Task: estimate the DFT-r2SCAN result for zircon-type LuVO4 (space group I41/amd).
Answer: unit-cell volume 306.0 Å³ and number of formula units Z 4

Task: estimate the DFT-PBEsol result for PbGe (space group F-43m).
Answer: volume of the unit cell 252.9 Å³ and number of formula units Z 4

Task: estimate the DFT-PBE result for Rb2BeCl4 (space group P2_1/m, #11).
Answer: unit-cell volume (Z = 2) 440.6 Å³

Q: What does HSE06+D3 give for GeInBiSe (space group P3m1, #156)?
A: The unit cell volume (Z = 1) is 122.8 Å³.